Simulation summary

## RbLaSe2 in P-3m1
r2SCAN results
conventional cell volume (4 atoms): 139.0 Å³

## Sc4I3Cl3 in Cm
r2SCAN+rVV10 results
conventional cell volume: 587.0 Å³
number of atoms in the cell: 20
volume per atom: 29.35 Å³

## FePa2O6 in P42/mnm
r2SCAN+U results
conventional cell volume: 257.2 Å³
number of atoms in the cell: 18

## Ti2CuSb3 in P-4m2
r2SCAN results
conventional cell volume (6 atoms): 118.5 Å³
volume per atom: 19.75 Å³

## TiTa4 in R-3m
HSE06 results
conventional cell volume (hexagonal axes): 268.3 Å³
number of atoms in the cell: 15

## CoGeSe in P21/c
r2SCAN+rVV10 results
conventional cell volume (Z = 4): 187.2 Å³
volume per atom: 15.60 Å³

## RbAuSe2S in C2/c
r2SCAN+rVV10 results
conventional cell volume: 579.0 Å³
number of formula units Z: 4

## ThIrPb in P-62m
PET-OMat-S (machine-learned potential) results
conventional cell volume: 215.3 Å³
number of atoms in the cell: 9